Computed values

When AgBi2IrO8 (space group Cmmm, No. 65) is calculated with r2SCAN, the Ir-projected spin moment magnitude from a calculation with spin-orbit coupling is 0.60 μB.